Simulation summary

H2O5V2 [C2/m], biaxially strained by -1.2% in the (001) plane
functional: PBEsol+DMFT
maximum dynamically screened moment of a d shell in the paramagnetic state: 0.664 μ_B
maximum instantaneous local moment of a d shell: 1.587 μ_B
quasiparticle mass enhancement factor m*/mb: 1.993

Ag4Au3 [Immm], +3.6% axial strain in the [010] direction
functional: HSEsol
cell volume per atom: 17.0 Å^3/atom

AsBiCoO5 [P-1], T = 600 K
functional: r2SCAN+U
κ_lat: 1.8 W/mK
kL (no isotope scattering): 1.8 W/mK
lattice thermal conductivity κL for 100 nm grains: 1.5 W/mK
thermal diffusivity α (lattice only): 0.63 mm²/s
heat capacity at constant volume (Cv): 2.86 MJ/(m³ K)
Cv-weighted anharmonic phonon linewidth as % of frequency: 5.9

Na2SrS2 [P-3m1]
functional: r2SCAN
heat of formation: -1.74 eV per atom

Cu2ScSi2 [I4/mmm]
functional: r2SCAN
Fermi-level density of states: 0.20 per eV per atom

Bi2La3Te [Immm], neutral hydrogen at an interstitial site, 30 atoms per supercell, pure elements as reference
functional: r2SCAN
E_form: 0.14 eV

Au2BaS3SeSn [P1], p-type transport
functional: r2SCAN with spin–orbit coupling
remark: The undoped crystal's own electrons and holes change the coefficient by 10 μV/K or more up to 10¹⁸ per cm³ at 900 K, and the second set's often at heavier doping and lower temperature too. Those values hang on the gap, and on giving electrons and holes the same relaxation time. r2SCAN usually makes a gap too narrow. HSE06 gives these bands a gap of 1.42 eV
Seebeck coefficient at 300 K and a carrier concentration of 1e+18 cm⁻³: 450 μV/K
Seebeck coefficient at 300 K and a carrier concentration of 1e+19 cm⁻³: 255 μV/K
Seebeck coefficient at 300 K and a carrier concentration of 1e+20 cm⁻³: 90 μV/K
Seebeck coefficient at 300 K and a carrier concentration of 1e+21 cm⁻³: 19 μV/K

CoNi3Ga4Ge4 [I-42m], -3.6% uniaxial strain along [110], other dimensions held
functional: r2SCAN
lowest optical phonon frequency at Γ (imaginary shown as negative): 96.18 cm-1